Simulation summary

Within WC, CaMg2Bi2 in P-3m1 is found to have a unit cell volume of 149.7 Å³ and a number of formula units Z of 1.
ordered Si0.2Ge0.8 in R-3m was studied in GGA-PBEsol, where its unit cell volume (hexagonal axes) equals 665.2 Å³ and its number of atoms in the cell equals 30.
Within r²SCAN, La10S16U in P-4 is found to have a unit cell volume of 669.1 Å³ and a number of formula units Z of 1.
Within r²SCAN, Rb2S4Zn3 in Ibam is found to have a unit cell volume (Z = 4) of 865.1 Å³.
Zr3C2Bi in P63/mmc was studied in r²SCAN, where its unit cell volume (Z = 2) equals 202.1 Å³ and its volume per atom equals 16.84 Å³.
KNa2PS4 in P-42_1c was studied in r²SCAN, where its unit cell volume equals 369.4 Å³ and its number of formula units Z equals 2.
Rb3Cr4F12 in R-3 was studied in r2SCAN+U, where its unit cell volume (hexagonal axes) equals 848.7 Å³ and its number of formula units Z equals 3.
Within r2SCAN+rVV10, CrO7ScTa in P-1 is found to have a unit cell volume (40 atoms) of 510.8 Å³.
Within r2SCAN+rVV10, Sc3In2YN6 in P-3m1 is found to have a unit cell volume of 146.9 Å³ and a number of atoms in the cell of 12.
Cu4NaNi20Ta4Te4 in I4/mmm was studied in r2SCAN+rVV10, where its unit cell volume equals 960.3 Å³, its number of formula units Z equals 2 and its volume per atom equals 14.55 Å³.
hexagonal Li3P in P63/mmc was studied in PET-OMat-S+D3(BJ) (machine-learned potential), where its unit cell volume (8 atoms) equals 107.6 Å³.
La2NiO12Sr2W2 in R-3m was studied in GGA-PBEsol, where its unit cell volume (hexagonal axes, Z = 3) equals 702.4 Å³ and its volume per atom equals 12.32 Å³.
Ba2SnTiO6 in P4mm was studied in SevenNet-l3i5 (machine-learned potential), where its unit cell volume equals 140.6 Å³, its number of atoms in the cell equals 10 and its volume per atom equals 14.06 Å³.
K2MnZr2Se6 in C2/m was studied in r2SCAN+rVV10, where its unit cell volume (22 atoms) equals 603.9 Å³.
L10 FePt in P4/mmm was studied in MS2, where its unit cell volume (2 atoms) equals 27.19 Å³ and its volume per atom equals 13.59 Å³.
Mg2V3O8 in C2/m was studied in r2SCAN+U, where its unit cell volume equals 274.8 Å³ and its number of formula units Z equals 2.
Within HSE, Co3Ir5 in P4/mmm is found to have a unit cell volume of 108.7 Å³, a number of atoms in the cell of 8 and a volume per atom of 13.59 Å³.
Within rev-vdW-DF2, BaPbPI in Pmm2 is found to have a unit cell volume (Z = 1) of 195.0 Å³ and a volume per atom of 48.75 Å³.
Within Stillinger-Weber (force field), Cd4HgS4Se in Imm2 is found to have a unit cell volume of 509.2 Å³ and a number of atoms in the cell of 20.
AuCdCuSiTe4 in I-4 was studied in HSE06+D3, where its unit cell volume equals 447.5 Å³ and its number of atoms in the cell equals 16.
Within GGA-PBEsol, InHOSe in P21/m is found to have a unit cell volume (Z = 2) of 134.4 Å³.
zircon-type LuO4P was studied in r²SCAN, where its unit cell volume equals 275.0 Å³ and its number of atoms in the cell equals 24.
CCaFSb in Immm was studied in r²SCAN, where its unit cell volume (16 atoms) equals 313.8 Å³.
GaMg3N in Pm-3m was studied in GGA-PBEsol, where its unit cell volume equals 77.42 Å³, its number of atoms in the cell equals 5 and its volume per atom equals 15.48 Å³.